## HfFeGe2 (space group P4/nmm)
DFT-r2SCAN results
energy above hull: 4 meV/atom
cohesive energy: 5.11 eV/atom
states at Fermi level: 0.38 per eV per atom
unenhanced Sommerfeld coefficient: 3.60 mJ/(mol K²)
density: 9.69 g/cm³
formation energy with spin-orbit coupling: -0.413 eV/atom

## ordered Sr0.75Ca0.25Mg (space group P4/mmm)
DFT-r2SCAN results
energy above hull: 38 meV/atom
cohesive energy: 1.84 eV/atom
states at Fermi level: 0.86 per eV per atom
unenhanced Sommerfeld coefficient: 4.08 mJ/(mol K²)
density: 2.34 g/cm³

## VNiRh2 (space group P4/mmm)
DFT-r2SCAN results
energy above hull: 6 meV/atom
cohesive energy: 5.40 eV/atom
states at Fermi level: 0.48 per eV per atom
unenhanced Sommerfeld coefficient: 4.56 mJ/(mol K²)
density: 10.31 g/cm³

## BaIn4F12 (space group Im-3m)
DFT-r2SCAN results
energy above hull: 141 meV/atom
cohesive energy: 4.13 eV/atom
states at Fermi level: 0.11 per eV per atom
unenhanced Sommerfeld coefficient: 4.2 mJ/(mol K²)
density: 4.25 g/cm³

## NbV4In (space group F-43m)
DFT-r2SCAN results
energy above hull: 126 meV/atom
cohesive energy: 4.56 eV/atom
states at Fermi level: 1.15 per eV per atom
unenhanced Sommerfeld coefficient: 16.26 mJ/(mol K²)
density: 7.41 g/cm³

## CePdCuGe2 (space group I-4m2)
DFT-r2SCAN results
energy above hull: 4 meV/atom
cohesive energy: 4.65 eV/atom
states at Fermi level: 0.52 per eV per atom
unenhanced Sommerfeld coefficient: 6.20 mJ/(mol K²)
density: 8.22 g/cm³

## La6SiSe3S2 (space group C2/m)
r2SCAN+rVV10 results
energy above hull: 18 meV/atom
cohesive energy: 5.82 eV/atom
states at Fermi level: 0.41 per eV per atom
unenhanced Sommerfeld coefficient: 11.5 mJ/(mol K²)
density: 5.83 g/cm³

## Ca6Pd5 (space group Immm)
DFT-r2SCAN results
energy above hull: 28 meV/atom
cohesive energy: 3.62 eV/atom
states at Fermi level: 0.36 per eV per atom
unenhanced Sommerfeld coefficient: 9.3 mJ/(mol K²)
density: 4.95 g/cm³

## ScFe4Ge6 (space group Fmm2)
DFT-r2SCAN results
energy above hull: 141 meV/atom
cohesive energy: 4.26 eV/atom
states at Fermi level: 0.11 per eV per atom
unenhanced Sommerfeld coefficient: 3.0 mJ/(mol K²)
density: 7.13 g/cm³

## Pd6AuIn8 (space group R-3)
DFT-r2SCAN results
energy above hull: 21 meV/atom
cohesive energy: 3.66 eV/atom
states at Fermi level: 0.37 per eV per atom
unenhanced Sommerfeld coefficient: 13.2 mJ/(mol K²)
density: 9.80 g/cm³
formation energy with spin-orbit coupling: -0.507 eV/atom

## TiTaNb2 (space group F-43m)
DFT-r2SCAN results
energy above hull: 55 meV/atom
cohesive energy: 6.32 eV/atom
states at Fermi level: 1.42 per eV per atom
unenhanced Sommerfeld coefficient: 13.44 mJ/(mol K²)
density: 9.64 g/cm³
formation energy with spin-orbit coupling: 0.048 eV/atom

## MnZr4Te8 (space group C2/m)
r2SCAN+rVV10 results
energy above hull: 0.0 meV/atom
cohesive energy: 4.66 eV/atom
states at Fermi level: 0.34 per eV per atom
unenhanced Sommerfeld coefficient: 10.5 mJ/(mol K²)
density: 6.45 g/cm³
formation energy with spin-orbit coupling: -1.001 eV/atom

## ScMgNi4 (space group F-43m)
DFT-r2SCAN results
energy above hull: 0.0 meV/atom
cohesive energy: 4.44 eV/atom
states at Fermi level: 0.65 per eV per atom
unenhanced Sommerfeld coefficient: 9.12 mJ/(mol K²)
density: 6.45 g/cm³

## Y5AgIn4 (space group P4/mmm)
DFT-r2SCAN results
energy above hull: 18 meV/atom
cohesive energy: 3.86 eV/atom
states at Fermi level: 0.60 per eV per atom
unenhanced Sommerfeld coefficient: 14.2 mJ/(mol K²)
density: 6.47 g/cm³

## Sr2Pd3Sn5 (space group Ibam)
DFT-r2SCAN results
energy above hull: 0.0 meV/atom
cohesive energy: 3.90 eV/atom
states at Fermi level: 0.34 per eV per atom
unenhanced Sommerfeld coefficient: 8.1 mJ/(mol K²)
density: 7.47 g/cm³
formation energy with spin-orbit coupling: -0.680 eV/atom

## Pr5Ni19 (space group R-3m)
DFT-r2SCAN results
energy above hull: 0.0 meV/atom
states at Fermi level: 0.70 per eV per atom
unenhanced Sommerfeld coefficient: 39.6 mJ/(mol K²)
density: 8.74 g/cm³
net moment without 4f moments: 5.05 μB per formula unit